With r2SCAN+rVV10, we obtain for H1 In2 Se6 Ta3 (P-3c1) (face: (0 0 1)) an elongation of the crystal's equilibrium form of 1.
Calculations on KTlLa4O4Te3 (C2/m) with r²SCAN yield an elongation of the crystal's equilibrium form of 1.06, a flatness of the Wulff construction of 4.87, a percentage of total facet area from the dominant form in the equilibrium morphology of 69 %, a mean surface energy of the equilibrium morphology of 0.28 J/m², a formation energy at a particle size of 5 nm of -2.608 eV/atom and a sphericity of the Wulff shape of 0.62.
With r²SCAN, we obtain for Ba3Ge2N2 (P21/m) an elongation of the crystal's equilibrium form of 1.29, a flatness of the Wulff construction of 1.01, a percentage of total facet area from the dominant form in the equilibrium morphology of 23 %, a mean surface energy of the equilibrium morphology of 0.62 J/m², a formation energy at a particle size of 5 nm of -0.631 eV/atom and a sphericity of the Wulff shape of 0.94.
With r²SCAN, we obtain for Co6 Fe5 Ga1 (Immm) an elongation of the crystal's equilibrium form of 1.021, a flatness of the Wulff construction of 1.03, a mean surface energy of the equilibrium morphology of 2.63 J/m², a formation energy at a particle size of 5 nm of 0.001 eV/atom and a sphericity of the Wulff shape of 0.96.